Calculated properties

| crystal | space group | method | result |
|---|---|---|---|
| VCu2Zn3 | P4/mmm | r²SCAN | size of the Cu NMR quadrupolar coupling CQ 9.68 MHz; highest pure quadrupole resonance frequency of copper 4.84 MHz |
| La2NbIr4Ge3 | P-4m2 | r²SCAN | size of the Nb NMR quadrupolar coupling CQ 25.5 MHz; highest pure quadrupole resonance frequency of niobium 4.24 MHz |
| AlCrMoO6 | P42nm | r²SCAN+U | size of the Cr NMR quadrupolar coupling CQ 0.617 MHz; highest pure quadrupole resonance frequency of chromium 0.322 MHz; EFG Vzz (Mo) -3.03 ×10²¹ V/m²; asymmetry parameter η of the Mo EFG tensor 0.69; size of the Mo NMR quadrupolar coupling CQ 1.61 MHz; highest pure quadrupole resonance frequency of molybdenum 0.449 MHz |
| Sc2NiPdC | P4/mmm | r²SCAN | size of the Ni NMR quadrupolar coupling CQ 26.3 MHz; highest pure quadrupole resonance frequency of nickel 13.1 MHz; EFG Vzz (Pd) 2.05 ×10²¹ V/m²; asymmetry parameter η of the Pd EFG tensor 0.00; size of the Pd NMR quadrupolar coupling CQ 32.7 MHz; highest pure quadrupole resonance frequency of palladium 9.81 MHz |
| SrCaCrNbO6 | Pc | r²SCAN+U | size of the Ca NMR quadrupolar coupling CQ 1.77 MHz; highest pure quadrupole resonance frequency of calcium 0.371 MHz; EFG Vzz (Cr) 0.197 ×10²¹ V/m²; asymmetry parameter η of the Cr EFG tensor 0.62; size of the Cr NMR quadrupolar coupling CQ 0.714 MHz; highest pure quadrupole resonance frequency of chromium 0.380 MHz |
| LiInSi2O6 | C2/c | r²SCAN | size of the In NMR quadrupolar coupling CQ 56.7 MHz; highest pure quadrupole resonance frequency of indium 9.10 MHz; EFG Vzz (Si) -2.68 ×10²¹ V/m²; asymmetry parameter η of the Si EFG tensor 0.55 |
| ThRu | Cmcm | r²SCAN | size of the Ru NMR quadrupolar coupling CQ 93.2 MHz; highest pure quadrupole resonance frequency of ruthenium 27.1 MHz |
| ordered Cs0.5Na0.5N2 | I41/amd | r²SCAN | size of the Na NMR quadrupolar coupling CQ 2.68 MHz; highest pure quadrupole resonance frequency of sodium 1.34 MHz; EFG Vzz (N) -5.08 ×10²¹ V/m²; asymmetry parameter η of the N EFG tensor 0.20; size of the N NMR quadrupolar coupling CQ 2.51 MHz; highest pure quadrupole resonance frequency of nitrogen 2.01 MHz |
| Pd2Pt5Cu2 | C2/m | r²SCAN | size of the Cu NMR quadrupolar coupling CQ 4.65 MHz; highest pure quadrupole resonance frequency of copper 2.33 MHz |
| C10H10AuClN2S2 | C2/c | r²SCAN+rVV10 | size of the S NMR quadrupolar coupling CQ 28.6 MHz; highest pure quadrupole resonance frequency of sulfur 14.5 MHz; EFG Vzz (Cl) 2.30 ×10²¹ V/m²; asymmetry parameter η of the Cl EFG tensor 0.81; size of the Cl NMR quadrupolar coupling CQ 4.54 MHz; highest pure quadrupole resonance frequency of chlorine 2.51 MHz |
| NaCaMnBr6 | P312 | r²SCAN+U+rVV10 | size of the Ca NMR quadrupolar coupling CQ 0.805 MHz; highest pure quadrupole resonance frequency of calcium 0.172 MHz; EFG Vzz (Mn) -0.45 ×10²¹ V/m²; asymmetry parameter η of the Mn EFG tensor 0.00; size of the Mn NMR quadrupolar coupling CQ 3.63 MHz; highest pure quadrupole resonance frequency of manganese 1.09 MHz |
| ordered Au2In0.5Ga0.5Bi | P2/m | r²SCAN | size of the Ga NMR quadrupolar coupling CQ 29.4 MHz; highest pure quadrupole resonance frequency of gallium 14.7 MHz |
| LaZnTl | P63/mmc | r²SCAN | size of the Zn NMR quadrupolar coupling CQ 18.3 MHz; highest pure quadrupole resonance frequency of zinc 5.49 MHz; EFG Vzz (Tl) 8.62 ×10²¹ V/m²; asymmetry parameter η of the Tl EFG tensor 0.00 |
| LuMo6Se8 | R-3 | r²SCAN | size of the Mo NMR quadrupolar coupling CQ 1.77 MHz; highest pure quadrupole resonance frequency of molybdenum 0.481 MHz |
| LaTiRh2Al | I-4m2 | r²SCAN | size of the Al NMR quadrupolar coupling CQ 0.338 MHz; highest pure quadrupole resonance frequency of aluminum 0.101 MHz |
| CsLiPbBr4 | P21/m | r²SCAN+rVV10 | size of the Li NMR quadrupolar coupling CQ 0.026 MHz; highest pure quadrupole resonance frequency of lithium 0.013 MHz; EFG Vzz (Pb) -14.3 ×10²¹ V/m²; asymmetry parameter η of the Pb EFG tensor 0.99 |